| Crystal | Symmetry | Method | Remark | Result |
|---|---|---|---|---|
| ZnSnSb₂ | I4̄2d, No. 122 | r2SCAN meta-GGA | - | magnetic moment 0.00 μB/formula unit |
| CaMnF₆ | R3̄, No. 148 | r2SCAN+U | - | total magnetic moment 3.00 μB per formula unit |
| MnIrGa | I4mm, No. 107 | DFT-LDA | not the ground state | net magnetic moment 1.20 μB per formula unit |
| BaPd4Ga6 | P-6m2 | r2SCAN meta-GGA | - | total magnetic moment 0.00 μB per formula unit |